DFT results

Within PBEsol, Cs2LaYO4 in #10 is found to have a unit cell volume of 154.2 Å³ and a number of formula units Z of 1.
Ti4WCo3 in #123 was studied in r2SCAN, where its unit cell volume (Z = 1) equals 112.4 Å³.